DFT results

Ca3MnTa3N8 [R-3m] by DFT-r2SCAN -> d(log moment)/d(log volume) 1.18, bulk modulus 184 GPa
Ba4LaPt3O12 [C2/m] by DFT-r2SCAN -> d(log moment)/d(log volume) 0.33, bulk modulus 100 GPa